{"formula": "Au7Ni", "sg": "Fm-3m, No. 225", "xc": "r²SCAN", "volume of the conventional unit cell [Å³]": 535.4, "number of atoms in the cell": 32, "volume per atom [Å³]": 16.73}